Computed values

We ran r2SCAN+rVV10 on ordered LaTe$_{0.25}$S$_{0.75}$ (P6$_3$/mmc) and found that its electric field gradient V$_{zz}$ at Te is 5.80 ×10²¹ V/m² and its asymmetry parameter η of the Te EFG tensor is 0.00.
We ran r2SCAN+D3(BJ) on V$_3$TeSe$_5$ (Cm) (lattice parameters set to Ta$_3$TeSe$_5$ values) and found that its mean nearest-neighbour distance is 2.478 Å and its average distance from the V site to its first coordination shell is 2.533 Å.
When C4H4ClNOS (P21/c) is calculated with r2SCAN+rVV10, the size of the N NMR quadrupolar coupling C$_Q$ is 4.85 MHz, the highest NQR transition frequency for N is 4.15 MHz, the electric field gradient V$_{zz}$ at S is 24.9 ×10²¹ V/m², the asymmetry parameter η of the S EFG tensor is 1, the size of the S NMR quadrupolar coupling C$_Q$ is 41.8 MHz and the highest NQR transition frequency for S is 24.1 MHz.
When alpha-MoTe$_2$ is calculated with r2SCAN + spin-orbit coupling (remark: The undoped crystal's own electrons and holes change the coefficient by 10 μV/K or more up to 10¹⁹ per cm³ at 900 K, and the second set's often at heavier doping and lower temperature too. Those values, of which some even have their sign reversed, hang on the gap, and on giving electrons and holes the same relaxation time. r2SCAN usually makes a gap too narrow. HSE06 gives these bands a gap of 1.15 eV), the 600 K conductivity-to-relaxation-time ratio (undoped) is 0.0029 ×10¹⁸ per Ω m s and the 900 K conductivity-to-relaxation-time ratio (undoped) is 0.091 ×10¹⁸ per Ω m s.
When holes in WO(P2O7) (Pnma) is calculated with HSE06 + spin-orbit coupling (remark: The holes are so heavy that they may hop rather than move in bands, which the calculation assumes), the thermopower at 900 K for a doping level of 1e+18 cm⁻³ is 794 μV K⁻¹, the thermopower at 900 K for a doping level of 1e+19 cm⁻³ is 596 μV K⁻¹, the thermopower at 900 K for a doping level of 1e+20 cm⁻³ is 398 μV K⁻¹ and the thermopower at 900 K for a doping level of 1e+21 cm⁻³ is 199 μV K⁻¹.
When Mn$_2$CuSb$_3$ (P-4m2) is calculated with DFT (r2SCAN), the ε$_1$ at 633 nm is -7.1 and the imaginary part of the dielectric function at 633 nm is 22.
When a sheet of Hf2TiS4Se2 (C2/m) (2 layers) is calculated with HSE06+D3, the energy of cleavage is 0.27 J/m2.
When RbK2PaF8 (I-4m2) is calculated with DFT (r2SCAN), the energy above the convex hull is 6 meV per atom, the cohesive energy is 4.97 eV atom⁻¹, the density ρ is 4.21 g/cm³ and the ΔE$_f$ with SOC is -3.662 eV atom⁻¹.
We ran hybrid DFT (HSE06) on AuAgCu2In2 (P3m1) (remark: doubtful: it includes the strain energy of another functional's geometry) and found that its ΔH$_f$ is -0.05 eV atom⁻¹.
We ran r2SCAN with HSE06 band edges on Ba vacancy in RbBaScSi3O9 (P21/c) (remark: further charges may be stable) and found that its number of unpaired electrons in the -1 charge state is 1 and its number of unpaired electrons in the -2 charge state is 0.00.
We ran DFT (r2SCAN) on ZnGa$_2$Se$_3$S (P1) (at T = 300 K) and found that its cubic anharmonic force as a percentage of the harmonic force at classical thermal displacements is 18, its 4ph percentage of the scattering rate of heat-carrying modes is 7 and its percentage of κ$_{lat}$ carried by phonon coherences is 1.
When Mg$_3$IrGa (Pmmn) is calculated with DFT (r2SCAN), the DOS(E$_F$) (with SOC) is 0.45 per eV per atom.
When a Ba-on-Cs substitution in CsSbF$_4$ (Pbam) (Wyckoff position 4h (0.14, 0.76, 0.5), at the chemical potential limit most favourable to the defect) is calculated with r2SCAN with HSE06 band edges, the E$_{form}$ at the VBM (q = +1) is -2.16 eV, the E$_{form}$ at the VBM (q = 0) is 2.43 eV and the E$_{form}$ at the VBM (q = -1) is 6.58 eV.
We ran DFT (r2SCAN) on LiSi$_2$N$_3$ (Cmc2$_1$) and found that its α$_e$ is 1.36, its polaron binding energy for electrons is 152 meV, its polaron mass for electrons is 1.1 mₑ, its hole polaron coupling constant (Froehlich alpha) is 2.63, its hole polaron binding energy is 298 meV and its hole polaron effective mass is 5.4 mₑ.
When O on As's site next to O on As's site in zinc-blende AlAs (F-43m) is calculated with hybrid DFT (HSE06) (remark: the host may rearrange around O_As–O_As(0)), the net spin magnetic moment m$_s$ at defect charge 0 is 0 μB.
We ran SG4 on Ge2BiInTe5 (Cm) and found that its mean atomic volume is 29.5 A^3/atom.
We ran DFT (r2SCAN) on CsPrW$_2$O$_8$ (C2/c) and found that its electron effective mass m* is 3.90 mₑ.
When Mg$_2$Ni$_3$Ga (R-3m) is calculated with DFT (r2SCAN), the K$_0$ is 126 GPa.
When the (101) facet of Ba$_2$Sc$_2$Bi$_2$S (I4/mmm) (Bi termination above Sc) is calculated with r2SCAN+rVV10, the WF is 3.94 eV.
We ran DFT (r2SCAN) on Sr3MnN3 (P63/m) and found that its worst-axis ρ$_{0λ}$ is 477 ×10⁻¹⁶ Ω m² and its transport spin polarisation is 100 %.
We ran DFT (r2SCAN) on Sc$_2$RhCuGa$_4$ (Amm2) and found that its room-temperature resistivity is 29.0 μΩ·cm.
When a Tm self-interstitial in pyrochlore Tm$_2$Ti$_2$O$_7$ is calculated with r2SCAN with HSE06 band edges (remark: further charges may be stable; 4f levels left out), the (+/3+) level relative to the valence band maximum is 3.60 eV and the (+/3+) level's depth below the conduction band minimum is 0.81 eV.
We ran DFT (r2SCAN) on Lu$_4$Co$_2$Sn$_5$ (C2/m) and found that its unit-cell edge length a is 13.56 Å, its b lattice parameter is 4.309 Å, its cell parameter along the c axis is 10.43 Å, its density ρ is 9.649 g/cm³, its mean nearest-neighbour distance is 2.711 Å and its interaxial angle β in the conventional cell is 127.1 degrees.
We ran hybrid DFT (HSE06) on Nb on Sn's site next to Zn on Sn's site in rutile SnO2 (P42/mnm) and found that its pairing energy for Nb$_{Sn}$ (q = +1) + Zn$_{Sn}$ (q = 0) → (Nb$_{Sn}$–Zn$_{Sn}$) (q = +1) (positive if bound) is 0.56 eV, its pairing energy for Nb$_{Sn}$ (q = +1) + Zn$_{Sn}$ (q = -1) → (Nb$_{Sn}$–Zn$_{Sn}$) (q = 0) (positive if bound) is 1.13 eV and its pairing energy for Nb$_{Sn}$ (q = +1) + Zn$_{Sn}$ (q = -2) → (Nb$_{Sn}$–Zn$_{Sn}$) (q = -1) (positive if bound) is 1.47 eV.